Compound; Symmetry; System; Functional; Remark; Result
Mg3IrCu2; P-3m1; Fe substituting for Cu (site 3 of 3), 1 in 12; GGA-PBEsol; doubtful; N(E) within ~0.4 eV of EF 0.406 states/eV per atom
WAu5; P2/m; -; AM05; -; N(E) within ~0.4 eV of EF 0.843 states/eV per atom
V₃S₄ (trivanadium tetrasulfide); P6₃/m; molybdenum replacing vanadium (Mo(V)), sublattice concentration 1/12; HSE; -; N(E) within ~0.4 eV of EF 0.181 states/eV per atom
Pd7 Pt1 Sn1; Fmm2; -; r²SCAN; -; "N(E) within ~0.4 eV of EF 0.963 states/eV per atom; ΔE_mix vs. I4/mmm Pd₈Sn and I4/mmm Pt₈Sn -2.219 meV atom⁻¹"
Sr2Cr3As2O2; I4/mmm; no spin; WC; -; N(E) within ~0.4 eV of EF 0.999 states/eV per atom
Al1 Ca1 Pt1; P4/nmm; -; GGA-PBEsol; -; N(E) within ~0.4 eV of EF 0.519 states/eV per atom
PtZn; Pmmn; -; GGA-PBEsol; -; "N(E) within ~0.4 eV of EF 0.361 states/eV per atom; Voigt–Reuss–Hill shear modulus 55.80 GPa; Young's modulus (Voigt–Reuss–Hill average) 152.6 GPa; VRH Poisson's ratio 0.367; polycrystalline longitudinal sound velocity 4.195 km/s; polycrystalline shear wave velocity 1.922 km/s"
Fe5 Ge3 Mn1; P3̄1m; -; r²SCAN; -; "N(E) within ~0.4 eV of EF 0.661 states/eV per atom; spin polarisation near the Fermi level -45.16 %; maximum local spin moment 3.374 μ_B"
Ir1 Ni1 O6 Sr3; R3̄c; neutral interstitial iridium (Irᵢ), 44-atom supercell; GGA-PBEsol; doubtful: the moment doesn't fit the electron count, so bands are partly filled on this k-mesh; "N(E) within ~0.4 eV of EF 0.536 states/eV per atom; spin polarisation near the Fermi level -25.20 %; total spin magnetic moment of the cell 9.536 μ_B; maximum local spin moment 1.459 μ_B"
Cu2 Mg3 Ni1 Y6; Cmmm; +1% biaxial strain parallel to (010); r2SCAN+rVV10; -; "N(E) within ~0.4 eV of EF 0.699 states/eV per atom; E_strained − E_unstrained 1.156 meV atom⁻¹; mean biaxial stress (tension positive) 0.782 GPa"
Nb1 Ru2 Ti2 V2 Zr1; P4̄m2; -; HSEsol; -; "N(E) within ~0.4 eV of EF 0.526 states/eV per atom; maximum local spin moment 2.278 μ_B"
Hf1 Ti1 W4; F4̄3m; -; vdW-DF2; -; N(E) within ~0.4 eV of EF 0.510 states/eV per atom